* TbNi₂B₂ (terbium nickel boride) (C2/c): DFT-r2SCAN elastic constant C44 84.8 GPa, elastic constant C55 88.8 GPa, elastic constant C66 67.8 GPa, elastic constant C15 2.2 GPa, elastic constant C25 -17.4 GPa, elastic constant C35 5.7 GPa
* Zr₃InN (zirconium indium nitride) (Cmcm): DFT-r2SCAN elastic constant C44 80.8 GPa, elastic constant C55 96.4 GPa, elastic constant C66 99.7 GPa
* HfZrTiNi₂Pd₂As₄ (Pm): DFT-r2SCAN elastic constant C46 0.6 GPa
* CrPTeS₃ (C2/m): r2SCAN+rVV10 elastic constant C46 -2.0 GPa
* MnRuAs4 (P2/m): DFT-r2SCAN elastic constant C44 57.3 GPa, elastic constant C55 106 GPa, elastic constant C66 108 GPa, elastic constant C15 3.7 GPa, elastic constant C25 1.9 GPa, elastic constant C35 -2.8 GPa
* Y₆C₂Te₃Se (C2/m): DFT-r2SCAN elastic constant C46 -6.0 GPa
* BaMnSbF (P4/nmm): r2SCAN+rVV10 elastic constant C11 96.8 GPa, elastic constant C12 20.6 GPa, elastic constant C13 37.4 GPa, elastic constant C33 57.2 GPa, elastic constant C44 36.0 GPa, elastic constant C66 25.2 GPa
* HfMnZn4 (F-43m): DFT-r2SCAN elastic constant C11 179 GPa, elastic constant C12 69.3 GPa, elastic constant C44 65.2 GPa
* La₄GeSeS₂ (P2/m): r2SCAN+rVV10 elastic constant C11 127 GPa, elastic constant C12 40.3 GPa, elastic constant C13 56.3 GPa, elastic constant C22 131 GPa, elastic constant C23 57.8 GPa, elastic constant C33 110 GPa
* ZnO (P63mc): DFT-r2SCAN elastic constant C11 210 GPa, elastic constant C12 134 GPa, elastic constant C13 107 GPa, elastic constant C33 236 GPa, elastic constant C44 35.9 GPa
* intermetallic Sr₂AgAu₂ (P4/mbm): DFT-r2SCAN (remark: elastically unstable) elastic constant C11 36.6 GPa, elastic constant C12 58.4 GPa, elastic constant C13 36.9 GPa, elastic constant C33 74.0 GPa, elastic constant C44 25.6 GPa, elastic constant C66 20.7 GPa
* YSi₃N₅ (P2₁2₁2₁): DFT-r2SCAN elastic constant C44 98.4 GPa, elastic constant C55 98.4 GPa, elastic constant C66 113 GPa
* intermetallic Mg₅Ga₆ (Cmmm): DFT-r2SCAN elastic constant C44 10.1 GPa, elastic constant C55 20.4 GPa, elastic constant C66 45.0 GPa
* C₃H₆N₈Na₂O₄ (P-1): r2SCAN+rVV10 elastic constant C24 5.6 GPa, elastic constant C25 -9.8 GPa, elastic constant C26 -0.7 GPa, elastic constant C34 3.4 GPa, elastic constant C35 -14.3 GPa, elastic constant C36 -0.8 GPa
* intermetallic Mg₁₇Al₁₂ (I-43m): DFT-r2SCAN elastic constant C11 104 GPa, elastic constant C12 29.7 GPa, elastic constant C44 22.0 GPa
* RbTbZnTe₃ (rubidium terbium zinc telluride) (Cmcm): r2SCAN+rVV10 elastic constant C44 3.7 GPa, elastic constant C55 19.6 GPa, elastic constant C66 17.1 GPa
* C9H11AlO2Se (P-1): r2SCAN+rVV10 elastic constant C11 17.3 GPa, elastic constant C12 9.2 GPa, elastic constant C13 7.5 GPa, elastic constant C22 14.7 GPa, elastic constant C23 5.4 GPa, elastic constant C33 17.1 GPa
* Zn₄(P₂S₆)₃ (C2/m): r2SCAN+rVV10 elastic constant C44 1.8 GPa, elastic constant C55 8.9 GPa, elastic constant C66 15.2 GPa, elastic constant C15 1.6 GPa, elastic constant C25 0.6 GPa, elastic constant C35 -1.8 GPa
* MnScO₃ (manganese scandium oxide) (P2₁/c): r2SCAN+U elastic constant C46 9.6 GPa
* La₃BiO (lanthanum bismuth oxide) (Pm-3m): r2SCAN+rVV10 elastic constant C11 120 GPa, elastic constant C12 55.9 GPa, elastic constant C44 27.0 GPa
* intermetallic La₅YIn₄ (P4/mmm): DFT-r2SCAN elastic constant C11 60.2 GPa, elastic constant C12 35.8 GPa, elastic constant C13 41.2 GPa, elastic constant C33 54.4 GPa, elastic constant C44 37.9 GPa, elastic constant C66 33.9 GPa
* Tl₃Cu₃Ta₂S₈ (thallium copper tantalum sulfide) (C2): r2SCAN+rVV10 and r2SCAN elastic constant C46 -0.9 GPa
* C₁₃H₁₄FIN₂ (P-1): r2SCAN+rVV10 elastic constant C24 -1.4 GPa, elastic constant C25 0.2 GPa, elastic constant C26 1.2 GPa, elastic constant C34 1.2 GPa, elastic constant C35 -2.9 GPa, elastic constant C36 -1.4 GPa
* K₂Na₂Eu₄Ta₂O₁₃ (C2/c): DFT-r2SCAN elastic constant C44 40.9 GPa, elastic constant C55 47.0 GPa, elastic constant C66 37.2 GPa, elastic constant C15 -10.7 GPa, elastic constant C25 3.5 GPa, elastic constant C35 -22.3 GPa
* gallium orthovanadate (I-4): DFT-r2SCAN elastic constant C11 31.6 GPa, elastic constant C12 -15.7 GPa, elastic constant C13 6.4 GPa, elastic constant C33 38.8 GPa, elastic constant C44 4.5 GPa, elastic constant C66 12.9 GPa
* lithium triniobate (C2/c): DFT-r2SCAN elastic constant C44 59.2 GPa, elastic constant C55 71.7 GPa, elastic constant C66 52.2 GPa, elastic constant C15 11.6 GPa, elastic constant C25 10.8 GPa, elastic constant C35 12.0 GPa
* Nb₃Te₄ (niobium telluride) (C2/m): DFT-r2SCAN elastic constant C46 9.4 GPa
* Zr₂Ti₂GaC₃ (zirconium titanium gallium carbide) (P6₃/mmc): DFT-r2SCAN elastic constant C11 378 GPa, elastic constant C12 86.3 GPa, elastic constant C13 82.1 GPa, elastic constant C33 298 GPa, elastic constant C44 128 GPa
* intermetallic ZrPdAgZn (F-43m): DFT-r2SCAN elastic constant C11 152 GPa, elastic constant C12 128 GPa, elastic constant C44 24.6 GPa
* aravaipaite (Pb₃AlF₉·H₂O) (P-1): DFT-r2SCAN elastic constant C44 25.6 GPa, elastic constant C55 30.1 GPa, elastic constant C66 34.0 GPa, elastic constant C14 10.6 GPa, elastic constant C15 -2.9 GPa, elastic constant C16 -5.1 GPa
* Y₂Fe₂B₂C (C2/m): DFT-r2SCAN elastic constant C44 59.5 GPa, elastic constant C55 84.6 GPa, elastic constant C66 81.6 GPa, elastic constant C15 1.1 GPa, elastic constant C25 17.5 GPa, elastic constant C35 -30.5 GPa
* ErCuW₂O₈ (erbium copper tungsten oxide) (P-1): DFT-r2SCAN elastic constant C11 181 GPa, elastic constant C12 102 GPa, elastic constant C13 55.0 GPa, elastic constant C22 253 GPa, elastic constant C23 85.5 GPa, elastic constant C33 119 GPa